CsPbTlCl6 (space group P312) | PET-MAD-S 1.6+D3(BJ) (machine-learned potential) | cell volume V (9 atoms): 334.6 Å³
Ba3 Fe1 O4 (space group R-3c) | r²SCAN+U | cell volume V (hexagonal axes): 904.3 Å³ | number of formula units Z: 6
Ba1 Mn1 Pd6 (space group Fm-3m) | DFT-r2SCAN | cell volume V (Z = 4): 553.3 Å³
ordered Ga0.5Al0.5N (space group P3m1) | PBE+D3(BJ) | cell volume V (4 atoms): 44.14 Å³ | volume per atom: 11.03 Å³